cubic Ag₇Se in Fm3̄m by r2SCAN => Re(ε) at 633 nm -19, imaginary relative permittivity (2nk) at 633 nm 15
tetragonal Fe₆SiV in P4/mmm by r2SCAN => Re(ε) at 633 nm 0.83, imaginary relative permittivity (2nk) at 633 nm 28
trigonal F₉K₃LiZn₂ in P3̄m1 by r2SCAN => Re(ε) at 633 nm 0.91, imaginary relative permittivity (2nk) at 633 nm 0.21
Sr2Pd3CuGa4 in P-4m2 by r2SCAN => Re(ε) at 633 nm -14, imaginary relative permittivity (2nk) at 633 nm 12
Zn3Ga3Al in R-3 by r2SCAN => Re(ε) at 633 nm -50, imaginary relative permittivity (2nk) at 633 nm 26
BaLa2MgCo in P4/mmm by r2SCAN => Re(ε) at 633 nm -5.1, imaginary relative permittivity (2nk) at 633 nm 15
rhombohedral Bi₆O₁₂V in R3̄ by r2SCAN => Re(ε) at 633 nm 11, imaginary relative permittivity (2nk) at 633 nm 5.4
orthorhombic HfPtZr in Pnma by r2SCAN => Re(ε) at 633 nm 4.7, imaginary relative permittivity (2nk) at 633 nm 20
cubic S₃SeY₄ in Pm3̄m by r2SCAN => Re(ε) at 633 nm -7.1, imaginary relative permittivity (2nk) at 633 nm 1.7
monoclinic In₂Se₄SnY in P2/m by r2SCAN+rVV10 => Re(ε) at 633 nm 14, imaginary relative permittivity (2nk) at 633 nm 7.5
SrPdAgSn2 in I-4m2 by r2SCAN => Re(ε) at 633 nm -3.6, imaginary relative permittivity (2nk) at 633 nm 7.9
Fe3Al in I4/mmm by r2SCAN => Re(ε) at 633 nm -4.0, imaginary relative permittivity (2nk) at 633 nm 18
monoclinic SSn₃Te₂ in C2/c by r2SCAN+rVV10 => Re(ε) at 633 nm 6.4, imaginary relative permittivity (2nk) at 633 nm 45
hexagonal AsAu₂Ba₂Sn in P6̄m2 by r2SCAN => Re(ε) at 633 nm 1.2, imaginary relative permittivity (2nk) at 633 nm 12
tetragonal AsNi₂Sc₅ in I4/mcm by r2SCAN => Re(ε) at 633 nm -2.4, imaginary relative permittivity (2nk) at 633 nm 15
MgNi2Zn3 in P6/mmm by r2SCAN => Re(ε) at 633 nm -0.83, imaginary relative permittivity (2nk) at 633 nm 13
orthorhombic Ca₃Pd₄Si₄ in Immm by r2SCAN => Re(ε) at 633 nm -7.5, imaginary relative permittivity (2nk) at 633 nm 9.9
Sr2PdAu4Ga3 in P-4m2 by r2SCAN => Re(ε) at 633 nm -9.8, imaginary relative permittivity (2nk) at 633 nm 14
hexagonal Ni₆TaZn in P6̄m2 by r2SCAN => Re(ε) at 633 nm -2.8, imaginary relative permittivity (2nk) at 633 nm 31
Ca8CuIn2 in C2/m by r2SCAN => Re(ε) at 633 nm -6.5, imaginary relative permittivity (2nk) at 633 nm 11
MgZr3O in Cmcm by r2SCAN => Re(ε) at 633 nm 0.39, imaginary relative permittivity (2nk) at 633 nm 22
tetragonal AcHMgTl in P4/nmm by r2SCAN => Re(ε) at 633 nm 9.4, imaginary relative permittivity (2nk) at 633 nm 18
Ti4CrGa3 in I4/mmm by r2SCAN => Re(ε) at 633 nm 5.3, imaginary relative permittivity (2nk) at 633 nm 30
BaCuZn2 in R3m by r2SCAN => Re(ε) at 633 nm -11, imaginary relative permittivity (2nk) at 633 nm 11